Computed values

At the DFT (r2SCAN) level, LiAuF<sub>4</sub> (space group C2/c) (absolute temperature 300 K) shows a frequency ω at which the normalized cumulative κ<sub>L</sub> reaches 50% of 40 cm^-1 and a frequency ω at which the normalized cumulative κ<sub>L</sub> reaches 90% of 198 cm^-1.